DFT results

tetragonal Pt2Rh9Fe [P4/mmm, tetragonal]
functional: DFT (r2SCAN)
energy above the convex hull: 43 meV per atom
cohesive energy: 5.46 eV/atom
Fermi-level density of states: 1.24 per eV per atom
Sommerfeld parameter γ from the bare DOS at EF: 35.2 mJ/(mol K²)
ρ_calc: 13.66 g/cm^3
heat of formation with spin-orbit effects included: -0.051 eV/atom